Formula & Symmetry & Theory & Remark & Energy advantage of parallel spin alignment over the best alternative arrangement [meV per magnetic atom] \\
\hline
rhombohedral Ba3 Ir2 O9 & R$\bar{3}$m & r2SCAN+rVV10 & - & -148 \\
orthorhombic Au1 Gd1 & Cmcm & r2SCAN & - & -21.7 \\
tetragonal Ag1 Fe1 Mn2 Se4 & P$\bar{4}$2m & r2SCAN & - & -386 \\
rhombohedral Cr2 Cu1 O6 V1 & R3 & r2SCAN & - & 15 \\
rhombohedral Co1 Ni1 O3 & R$\bar{3}$ & r2SCAN+rVV10 & - & 58.2 \\
orthorhombic Al1 Mo1 O4 & Cmmm & r2SCAN+U & - & -46 \\
tetragonal Be2 Co2 Zr1 & I4/mmm & r2SCAN & - & -14 \\
triclinic Ag1 Hg1 O8 Se2 & P$\bar{1}$ & r2SCAN & - & -55 \\
monoclinic Sb1 Si1 U2 & C2/m & r2SCAN & the magnetic order is undecided & -29 \\
tetragonal Co4 Sn1 Zr3 & I4/mmm & r2SCAN & - & 59 \\
orthorhombic manganese oxyhydroxide (MnO(OH)) & Pmn2$_{1}$ & r2SCAN+rVV10 & - & -66 \\
triclinic Ag3 F8 & P$\bar{1}$ & r2SCAN & - & 2 \\